{"compound": "tetragonal Fe4Pt5Ag", "space_group": "P4/mmm", "method": "r2SCAN", "remark": "metallic, and in good metals electrons carry most of the heat", "bulk over shear modulus": 2.81, "longitudinal sound speed [km/s]": 4.44, "transverse sound speed [km/s]": 2.18, "mean sound speed [km/s]": 2.45, "Debye temperature [K]": 300, "minimum lattice thermal conductivity [W/(m K)]": 0.83}
{"compound": "Y2Rh2Ge", "space_group": "C2/c", "method": "r2SCAN", "volume [Å³/atom]": 19.8}